DFT (LDA) gives K3RbSnGeAs4 (P1) (remark: doubtful: it includes the strain energy of another functional's geometry) a mixing energy relative to K$_{3}$RbGe$_{2}$As$_{4}$ and K$_{3}$RbSn$_{2}$As$_{4}$ in the Cm structure of 4.031 meV atom⁻¹.